Calculated properties

compound & symmetry & method & current-weighted carrier mean free path ℓ (300 K) [nm] & net majority-spin polarisation of the electric current [%] \\
\hline
Fe3Pt4Ag & P4/mmm, tetragonal & GGA-PBEsol & 29 & 76 \\
Ni3Cu & Pmmm & GGA-PBEsol & 57 & 87 \\